HSE06, on the structure from r2SCAN+U, of the electrons alone, at long wavelengths predicts that Gd3InO6 [R-3] has a Δn of 0.026.
r2SCAN, of the electrons alone, at long wavelengths gives strontium calcium oxide (SrCa₃O₄) [Pm-3m] a Δn of 0.000 and an optical refractive index of 1.878.
HSE06, on the structure from r2SCAN, of the electrons alone, at long wavelengths predicts that manganese silicon nitride (MnSiN₂) [Pna2₁] has a Δn of 0.023 and an optical refractive index of 2.261.